formula & symmetry & system & method & remark & result \\
\hline
cubic Sc$_{3}$YO$_{6}$ & #206 & Mg$_\text{Y}$ & r2SCAN with HSE06 band edges & - & FWHM at room temperature of the luminescence from electron capture by a centre of charge 0 0.68 eV \\
WBaO$_{4}$-II & - & K$_\text{Ba}$, atomic position 4e: 0.5, 0.56, 0.85 & r2SCAN with HSE06 band edges & - & FWHM at room temperature of the luminescence from electron capture by a centre of charge 0 0.77 eV \\
cubic ordered AlSb$_{0.75}$As$_{0.25}$ & #215 & Sb$_\text{Al}$ & DFT-HSE06 & further charges may be stable & FWHM at room temperature of the luminescence from electron capture by a centre of charge +2 0.24 eV \\
stannite HgCu$_{2}$SiTe$_{4}$ & #121 & P$_\text{Si}$ & DFT-HSE06 & - & PL band width W(300 K) for hole capture by the 0 state 0.24 eV \\
hexagonal GaI$_{3}$O$_{9}$ & #173 & Mg$_\text{Ga}$ & r2SCAN with HSE06 band edges & - & FWHM at room temperature of the luminescence from electron capture by a centre of charge 0 0.72 eV \\
orthorhombic BiSrO$_{2}$Br & #63 & La$_\text{Sr}$ & r2SCAN with HSE06 band edges & further charges may be stable & PL band width W(300 K) for hole capture by the 0 state 0.66 eV \\
monoclinic InTm$_{2}$Na$_{3}$Se$_{6}$ & #12 & V$_\text{In}$ & r2SCAN+rVV10 with HSE06 band edges & further charges may be stable & FWHM at room temperature of the luminescence from electron capture by a centre of charge -2 0.35 eV \\
monoclinic ordered Ga$_{0.125}$Al$_{0.875}$N & #8 & C$_\text{N}$, Wyckoff site 2a, x = 0.81, y = 0, z = 1 & DFT-HSE06 & - & FWHM at room temperature of the luminescence from electron capture by a centre of charge 0 0.58 eV \\
alpha-Ga$_{2}$O$_{3}$ & #167 & Mg$_\text{Ga}$ & r2SCAN with HSE06 band edges & - & FWHM at room temperature of the luminescence from electron capture by a centre of charge 0 0.68 eV \\
orthorhombic AlLi$_{5}$O$_{4}$ & #61 & Li$_\text{Al}$ & r2SCAN with HSE06 band edges & further charges may be stable & FWHM at room temperature of the luminescence from electron capture by a centre of charge -1 0.71 eV \\
TiF4 & Pnma & Ta on Ti's site, site 4c at 0.07 0.25 0.14 & r2SCAN+rVV10 with HSE06 band edges & further charges may be stable; Its formation energy is below zero at every Fermi level, so either the crystal takes up this defect in bulk, or a competing phase that would limit it isn't listed & PL band width W(300 K) for hole capture by the 0 state 0.81 eV \\
monoclinic Ga$_{2}$BaGe$_{2}$O$_{8}$ & #14 & K$_\text{Ba}$ & r2SCAN with HSE06 band edges & further charges may be stable & FWHM at room temperature of the luminescence from electron capture by a centre of charge 0 0.70 eV \\
Sr2Sc2(B2O5)(BO3)2 & P-1 & Eu on Sr's site & r2SCAN with HSE06 band edges & - & FWHM at room temperature of the luminescence from electron capture by a centre of charge +1 0.61 eV \\
BiSc(BO3)2 & R-3 & Bi vacancy & r2SCAN with HSE06 band edges & - & FWHM at room temperature of the luminescence from electron capture by a centre of charge -2 0.85 eV \\
monoclinic TiGa$_{4}$O$_{8}$ & #12 & Ti$_\text{Ga}$, on the 4i (0.24, 0, 0.64) site & r2SCAN with HSE06 band edges & further charges may be stable & PL band width W(300 K) for hole capture by the 0 state 0.64 eV \\
Si2ON2 & Cmc21 & B on Si's site & r2SCAN with HSE06 band edges & further charges may be stable & FWHM at room temperature of the luminescence from electron capture by a centre of charge 0 0.77 eV \\